Computed values

monoclinic SnCdCu2Te3Se (Cm), n-type conduction; HSE06 with spin–orbit coupling; highest power factor normalised by the relaxation time at 300 K: 2.8 ×10¹⁰ W/(m K² s); highest power factor normalised by the relaxation time at 600 K: 8.9 ×10¹⁰ W/(m K² s); highest power factor normalised by the relaxation time at 900 K: 17 ×10¹⁰ W/(m K² s)
monoclinic C4H8BNaO4 (C2/c); r2SCAN+rVV10; B_0: 14 GPa
orthorhombic Pd2SrAs (Pnma); r2SCAN meta-GGA; 4d-projected electron count per Pd site in the occupied bands: 9.5; centroid of the occupied Pd 4d PDOS (E_F = 0): -3.00 eV; 4s-projected electron count per As site in the occupied bands: 1.6; centroid of the occupied As 4s PDOS (E_F = 0): -11.69 eV; 4p-projected electron count per As site in the occupied bands: 4.0; centroid of the occupied As 4p PDOS (E_F = 0): -3.72 eV
triclinic C12H18N8O6 (P-1); r2SCAN+rVV10; minimum hydrogen–nitrogen bond distance d_min: 1.02 angstrom; minimum carbon–hydrogen bond distance d_min: 1.08 angstrom; minimum oxygen–nitrogen bond distance d_min: 1.24 angstrom; minimum carbon–nitrogen bond distance d_min: 1.32 angstrom
orthorhombic SnAl2O5 (Cmcm), n-type conduction; HSE06 with spin–orbit coupling; highest power factor normalised by the relaxation time at 300 K: 2.6 ×10¹⁰ W/(m K² s); highest power factor normalised by the relaxation time at 600 K: 7.2 ×10¹⁰ W/(m K² s); highest power factor normalised by the relaxation time at 900 K: 13 ×10¹⁰ W/(m K² s)
trigonal CdHgSe2 (P3m1); HSE06 with spin–orbit coupling; carrier concentration n = p in the undoped material at 300 K: 2.4e+14 cm^-3; carrier concentration n = p in the undoped material at 600 K: 7.8e+16 cm^-3; carrier concentration n = p in the undoped material at 900 K: 7.4e+17 cm^-3
cubic SnIrNiSc (F-43m), 193Ir Mössbauer spectrum; r2SCAN meta-GGA; Ir isomer shift relative to Ir metal: 0.24 mm/s
rhombohedral Hg3MgSeTe3 (R3m), under biaxial strain of +1.6% in the (0001) plane; r2SCAN meta-GGA; lowest q = 0 optical phonon frequency ν_opt (minus sign if imaginary): 15.98 cm⁻¹
triclinic MgAgKSeS (P-1); DD-r2SCANH; theoretical smallest direct gap: 3.865 eV
monoclinic Zn2CaRb2S4 (C2/m), indium-on-zinc substitution (InZn), sublattice concentration 1/8; r2SCAN meta-GGA; net spin magnetic moment per cell: 1 Bohr magnetons; maximum local spin moment: 0.207 Bohr magnetons
rhombohedral InYS2 (R-3m); SOGGA; volume: 24.1 A^3/atom
altaite (PbTe), hole transport; HSE06 with spin–orbit coupling; highest power factor normalised by the relaxation time at 300 K: 65 ×10¹⁰ W/(m K² s); highest power factor normalised by the relaxation time at 600 K: 140 ×10¹⁰ W/(m K² s); highest power factor normalised by the relaxation time at 900 K: 230 ×10¹⁰ W/(m K² s)
monoclinic LaSe2 (P21/c), hole transport; HSE06 with spin–orbit coupling; Seebeck coefficient at 600 K and a carrier concentration of 1e+18 cm⁻³: 616 μV/K; Seebeck coefficient at 600 K and a carrier concentration of 1e+19 cm⁻³: 426 μV/K; Seebeck coefficient at 600 K and a carrier concentration of 1e+20 cm⁻³: 228 μV/K; Seebeck coefficient at 600 K and a carrier concentration of 1e+21 cm⁻³: 47 μV/K
trigonal Gd2CN2O2 (P-3m1); PBEsol+U; magnetic moment per atom: 2.00 μ_B/atom
orthorhombic Pt6Co5W (Cmmm); r2SCAN meta-GGA; average Bader volume of W: 12.5 Å3; average Bader volume of Co: 10.2 Å3; average Bader volume of Pt: 16.8 Å3
Cd2ZnTe2Se (Cmc21); r2SCAN+rVV10; Bader partial charge averaged over Cd sites: 0.66 e; Bader partial charge averaged over Zn sites: 0.73 e; Bader partial charge averaged over Te sites: -0.62 e; Bader partial charge averaged over Se sites: -0.81 e